compound & symmetry & case & theory & remark & result \\
\hline
Cu$_{2}$Pd$_{2}$H & P4/mmm, no. 123 & - & r2SCAN+rVV10 & with most of the surface rearranged & degree of elongation of the equilibrium particle shape 1.05; equilibrium morphology flatness 1; percentage area of the main crystallographic form in the equilibrium habit 43 %; ⟨γ⟩_Wulff 1.67 J/m²; formation energy ΔE$_{f}$ for a 5 nm crystallite 0.050 eV per atom; particle sphericity from the Wulff construction 0.95 \\
Ba4La3F17 & P1 & interstitial F & r2SCAN with HSE06 band edges & - & free-to-bound emission linewidth at 300 K (electron capture in charge state 0) 1.04 eV \\
Al$_{2}$Rh$_{13}$ & P$\bar{1}$, no. 2 & - & r2SCAN & - & rhodium 4d density of states at the Fermi energy per eV per rhodium atom 1.07; aluminum 3p density of states at the Fermi energy per eV per aluminum atom 0.13 \\
AlCa$_{2}$GeAs & P$\bar{1}$, no. 2 & As-site P (PAs), substitution level 1/6 & r2SCAN & - & substitutional energy 0.03 eV \\
Ag$_{3}$TeSe$_{2}$ & P2$_{1}$/m, no. 11 & - & r2SCAN+rVV10 & - & color coordinate L* 62; a* coordinate in CIELAB color space -3; CIELAB b* -4; chroma in the CIE L*a*b* colour space 5 \\
SrSeO$_{4}$ (100) surface & Cmcm, no. 63 & t$_{film}$ = 11.2 Å & HSEsol & - & calculated direct band gap 6.067 eV \\
AgRb$_{2}$Cl & Cmcm, no. 63 & - & GAM & - & heat of formation -0.91 eV per atom \\
MnFe3B4 & Pm & neutral Mn vacancy, Mn-rich & r2SCAN & - & ΔE$_{f}$ without atomic relaxation 2.44 eV; net moment change -3 μ_B \\